compound, space group, method, result
monoclinic RhTa₅, C2/m, DFT (PBEsol), unit cell volume (12 atoms) 202.7 Å³
monoclinic Bi₂Co₂O₇Rb₂, C2/m, PBE+U, unit cell volume 538.2 Å³; number of formula units Z 2